Calculated properties

According to PBEsol+DMFT, TaNbAu intermetallic in P4/nmm, #129 has an electronic heat capacity coefficient γ of 5.328 mJ/(mol K²).
According to PBEsol+DMFT, Sc$_4$CoAg$_3$ intermetallic in P4/mmm, #123 (+1.2% [001] uniaxial strain) has an electronic heat capacity coefficient γ of 18.432 mJ/(mol K²).